Computed values

- Ca2O2S2Sn in C2/m, #12: r2SCAN mean force-constant self-term for Ca 110 N/m, mean force-constant self-term for Sn 290 N/m, mean force-constant self-term for O 186 N/m, mean force-constant self-term for S 91 N/m